{"formula": "Rh5CuZn4", "sg": "P4/mmm", "xc": "r²SCAN", "energy above hull (E_hull) [meV per atom]": 39, "energy of cohesion [eV atom⁻¹]": 4.01, "total density of states (TDOS) at E_F [per eV per atom]": 0.80, "Sommerfeld parameter γ from the bare DOS at E_F [mJ/(mol K²)]": 18.9, "volumetric mass density [g/cm3]": 10.56}
{"formula": "Nb2ZnCl6", "sg": "C2/m", "case": "on the lattice of Nb2CdCl6", "xc": "PBEsol+DMFT", "γ_el [mJ/(mol K²)]": 11.673}